optB86b-vdW predicts that Pb6CdSTe6 (R3m) (remark: doubtful: it includes the strain energy of another functional's geometry) has an E_f of -0.41 eV per atom.
SevenNet-l3i5 (machine-learned potential) gives CdHg4Se3Te2 (Cm) an E_f of -0.25 eV per atom.
SevenNet-0 (machine-learned potential) predicts that TiMoGe4 (Cmmm) has an E_f of -0.28 eV per atom.
r²SCAN gives Na3TbDy2O6 (C2/m) an E_f of -3.05 eV per atom.